Simulation summary

monoclinic B2 Be2 Ca1 F1 Na1 O6 (Cc, No. 9) was studied in r2SCAN, where its shear modulus equals 57 GPa and its Young's modulus equals 138 GPa.